Simulation summary

r2SCAN run on Ca3Ag2Al7(10-11) surface in R-3m (remark: on (10−11), next to Al and Ca) finished: energy of H2's fragments side by side in r2SCAN = -0.72 eV